{"formula": "PdSi (011) contact to InVO4 (011)", "xc": "r²SCAN+rVV10 with HSE06 band edges", "remark": "this method failed a lab check: a barrier's change between two metals on one substrate", "electron barrier [eV]": 1.56, "hole barrier [eV]": 3.09}
{"formula": "a-Ta0.6Si0.4O1.4N0.6 on 4H-SiC", "xc": "r²SCAN with hybrid band edges", "remark": "a learned potential made the glass; this method failed a lab check: barrier for electrons", "electron barrier [eV]": 0.091}
{"formula": "PtSe2 (0001) contact to CaMg2Sb2 (0001)", "xc": "r²SCAN+rVV10 with HSE06 band edges", "remark": "this method failed a lab check: a barrier's change between two metals on one substrate", "electron barrier [eV]": 1.33, "hole barrier [eV]": -0.15}
{"formula": "β-Ga2O3 (001)–Rh2Sb interface", "xc": "r²SCAN with HSE06 band edges", "remark": "this method failed its lab check", "electron barrier [eV]": 1.33, "hole barrier [eV]": 2.86}
{"formula": "PrH2 (110) contact to GaBO3 (10-14)", "xc": "r²SCAN+rVV10 with HSE06 band edges", "remark": "this method failed a lab check: a barrier's change between two metals on one substrate; 4f levels left out", "electron barrier [eV]": 1.45, "hole barrier [eV]": 4.86}
{"formula": "Ta (110) deposited on LiTaO3 (10−10)", "xc": "r²SCAN+rVV10 with HSE06 band edges", "electron barrier [eV]": 0.75}
{"formula": "Fm-3m Au(111) on P2/c YTaO4(010)", "xc": "r²SCAN+rVV10 with HSE06 band edges", "remark": "this method failed a lab check: a barrier's change between two metals on one substrate", "electron barrier [eV]": 1.80, "hole barrier [eV]": 3.84}
{"formula": "Ag3Sn (100) contact to BaZnO2 (0001)", "xc": "r²SCAN+rVV10 with HSE06 band edges", "remark": "this method failed a lab check: a barrier's change between two metals on one substrate", "electron barrier [eV]": 1.73, "hole barrier [eV]": 2.25}